Computed values

| Formula | Space group | Method | Mean plasma energy ħω_p [eV] |
|---|---|---|---|
| CsNi2P2 | C2/m, no. 12 | r²SCAN, from the Fermi surface | 3.21 |
| In3Br4 | Pm-3m, no. 221 | r²SCAN+rVV10, from the Fermi surface | 3.31 |
| TlSnF6 | R-3 | r²SCAN, from the Fermi surface | 0.33 |
| Sb3Te2 | R-3m, no. 166 | r²SCAN+rVV10, from the Fermi surface | 6.51 |
| Cu4Zn3Ga | R-3m, no. 166 | r²SCAN, from the Fermi surface | 8.89 |
| Sn5SbTe4 | I4/mmm, no. 139 | r²SCAN+rVV10, from the Fermi surface | 3.05 |
| KBaIn2Nb4O12 | R-3m, no. 166 | r²SCAN, from the Fermi surface | 2.90 |
| LiSrGe2 | Pnma, no. 62 | r²SCAN, from the Fermi surface | 3.15 |